Computed values

r2SCAN+U gives spiroffite-type Co₂Te₃O₈ a net moment of 0.00 μB per formula unit.
r2SCAN+U predicts that Fr₂TlVF₆ (R3̄m, no. 166) has a net moment of 2.0 μB per formula unit.
r²SCAN predicts that Ni₂IrPd (P4/mmm, no. 123) has a net moment of 0.00 μB per formula unit.
r²SCAN gives La3Y2Mg3 (Immm) a net moment of 0.86 μB per formula unit.
r²SCAN gives Ti₂NiZn (P4/mmm, no. 123) a net moment of 0.00 μB per formula unit.
r2SCAN+rVV10 gives Bi₃GeS₆ (Cmc2₁, no. 36) a net moment of 0.00 μB per formula unit.
r2SCAN+rVV10 gives Cs₂MnAlTe₄ (Fddd, no. 70) a net moment of 0.00 μB per formula unit.
r2SCAN+U+rVV10 gives ZnCr₂F₁₂ (P1̄, no. 2) a net moment of 2.00 μB per formula unit.
r2SCAN+rVV10 predicts that In₂TeS₄ (I4/m, no. 87) has a net moment of 0.00 μB per formula unit.
r2SCAN+rVV10 predicts that MnS₂ (R3̄m, no. 166) (remark: other calculations of this phase find no net moment) has a net moment of 3.0 μB per formula unit.
r²SCAN gives YIn₄N₅ (Cmc2₁, no. 36) a net moment of 0.00 μB per formula unit.
r²SCAN gives HgSbP (I2₁2₁2₁, no. 24) a net moment of 0.00 μB per formula unit.